First-principles data

With r2SCAN+U, we obtain for SrMgCo(PO4)2 [P-1] a vibrational contribution to the entropy at 50 K of 14 J/(mol K), a vibrational contribution to the entropy at 100 K of 56 J/(mol K), a vibrational contribution to the entropy at 200 K of 148 J/(mol K), a vibrational contribution to the entropy at 298 K of 226 J/(mol K), a vibrational contribution to the entropy at 600 K of 404 J/(mol K) and a vibrational contribution to the entropy at 1000 K of 556 J/(mol K).